Calculated properties

GeMoO4 (#65) / r²SCAN+U / unit cell volume: 124.6 Å³ / number of formula units Z: 2 / volume per atom: 10.38 Å³
MoGa2 (#180) / DFT (r2SCAN) / unit cell volume (Z = 6): 322.3 Å³
Cr2TaZrC4 (#10) / DFT-PBEsol (remark: not the ground state) / unit cell volume: 80.53 Å³ / number of atoms in the cell: 8 / volume per atom: 10.07 Å³
In4P2AsSb (P3m1) / optB88-vdW / unit cell volume: 235.7 Å³ / number of formula units Z: 1
ZnGa2SiP4 (#121) / r²SCAN+rVV10 / unit cell volume (16 atoms): 310.7 Å³ / volume per atom: 19.42 Å³
In2Al5GaTeSe3S4 (#8) / r²SCAN+D3(BJ) / unit cell volume: 799.2 Å³ / number of formula units Z: 2
ordered Mg0.5Hg0.25Zn0.25O (#38) / MACE-MPA-0 (machine-learned potential) / unit cell volume (16 atoms): 228.7 Å³
hexagonal close-packed La / PET-OMat-S (machine-learned potential) / unit cell volume (2 atoms): 75.29 Å³
Pb2Ca2IBr7 (Cm) / rev-vdW-DF2 / unit cell volume: 849.2 Å³ / number of atoms in the cell: 24
Cu7Ge (#225) / hybrid DFT (HSE06) / unit cell volume: 394.0 Å³ / number of atoms in the cell: 32
CdPbS2 (#160) / PBE+D3(BJ) / unit cell volume (hexagonal axes): 365.0 Å³ / number of formula units Z: 3
B2NP (#115) / DFT-PBEsol / unit cell volume (4 atoms): 34.43 Å³
P2H (#12) / optB88-vdW / unit cell volume (Z = 4): 205.1 Å³
RbPrSe2 (#194) / DFT-PBE / unit cell volume (Z = 2): 270.8 Å³
Nb3CoMo4 (P4/mmm) / MACE-MPA-0 (machine-learned potential) / unit cell volume (Z = 1): 128.3 Å³ / volume per atom: 16.04 Å³
tetragonal CsAuBr3 perovskite / DFT-PBE / unit cell volume (20 atoms): 743.0 Å³